First-principles data

Q: What does r2SCAN+U give for Fe₄O₅F₃ (space group Pc)?
A: The cell volume V is 256.1 Å³ and the number of formula units Z is 2.

Q: What does LDA give for UO (space group Fm3̄m)?
A: The conventional cell volume is 108.1 Å³ and the number of formula units Z is 4.